{"formula": "Tl₂NiTiO₆", "sg": "C2/m, monoclinic", "xc": "r2SCAN+U", "magnetic moment [μB per formula unit]": 0.00}